Task: estimate the r²SCAN+rVV10 with HSE06 band edges result for AgCd₂GaS₄(100)/SiC₂N₄(100).
Answer: ΔEv (AgCd₂GaS₄ relative to SiC₂N₄) 0.73 eV and ΔEc (AgCd₂GaS₄ relative to SiC₂N₄) -2.61 eV

Q: What does r²SCAN+rVV10 with HSE06 band edges give for HgCdTe₂(100) [zincblende (110)]/CaZrO₃(001)?
A: The ΔEv (HgCdTe₂ relative to CaZrO₃) is 2.69 eV and the ΔEc (HgCdTe₂ relative to CaZrO₃) is -2.51 eV.

Task: estimate the r²SCAN+rVV10 with HSE06 band edges result for WSe₂(0001)/Rb₂S(111).
Answer: ΔEv (WSe₂ relative to Rb₂S) -0.32 eV and ΔEc (WSe₂ relative to Rb₂S) -1.86 eV

Q: What does r²SCAN+rVV10 with HSE06 band edges give for P63mc ZnO(10-10) on F-43m SiC(110), fit 3?
A: The ΔEv (ZnO relative to SiC) is -1.71 eV and the ΔEc (ZnO relative to SiC) is -1.41 eV.
As measured, the interface of SiC with ZnO (wurtzite) has a conduction band offset of 1.01 eV (in size, film, on 6H-SiC, type-II, XPS). As measured, the interface of ZnO with SiC (4H) has a valence band offset of 1.61 eV (in size, (0001) face, type II, 8 degree miscut substrate, photoemission).

Q: What does r²SCAN+rVV10 with HSE06 band edges give for SrY₂O₄(100)/Ge(111), lattice match 3?
A: The ΔEv (SrY₂O₄ relative to Ge) is -2.92 eV and the ΔEc (SrY₂O₄ relative to Ge) is 1.71 eV.

Task: estimate the r²SCAN+rVV10 with HSE06 band edges result for Cu₃VSe₄(110)/Ga₂AsP(112) [zincblende (110)].
Answer: ΔEv (Cu₃VSe₄ relative to Ga₂AsP) -0.02 eV and ΔEc (Cu₃VSe₄ relative to Ga₂AsP) -0.08 eV

Task: estimate the r²SCAN+rVV10 with HSE06 band edges result for Nb₂O₅(100)/WS₂(0001).
Answer: ΔEv (Nb₂O₅ relative to WS₂) -3.15 eV and ΔEc (Nb₂O₅ relative to WS₂) -0.547 eV

Q: What does r²SCAN+rVV10 with HSE06 band edges give for cubic CuI(110)/As₂Se₃(010)?
A: The ΔEv (CuI relative to As₂Se₃) is 0.64 eV and the ΔEc (CuI relative to As₂Se₃) is 1.24 eV.